Calculations on Sr₃RuO₅ in P4/mmm, #123 (double counting: following, bands: r2scan, kelvin: 600, wavelength: 633) with r2SCAN+DMFT at 600 K with no U on the anions yield a paramagnet's gap in DMFT's optics of 0.0 eV, a reflectance at 633 nm by DMFT of 10 %, an absorption coefficient at 633 nm by DMFT of 4.1 per μm, a weight of the conductivity under 0.5 eV by DMFT, as a share of the bands' of 81 %, a solar absorptance of a metal's flat surface by DMFT of 72 % and a daylight transmittance of a 10 nm film by DMFT of 87 %.
With r2SCAN+DMFT at 600 K with J = 1.5 eV, no U on the anions and a fixed double counting, we obtain for CoFeN₂ in P-4m2, #115 (j: 1.5, double counting: fixed, bands: r2scan, kelvin: 600, wavelength: 5000) a paramagnet's gap in DMFT's optics of 0.0 eV, a reflectance at 5000 nm by DMFT of 89 %, an absorption coefficient at 5000 nm by DMFT of 39.6 per μm, a weight of the conductivity under 0.5 eV by DMFT, as a share of the bands' of 79 %, a solar absorptance of a metal's flat surface by DMFT of 32 % and a daylight transmittance of a metal's 10 nm film by DMFT of 25 %.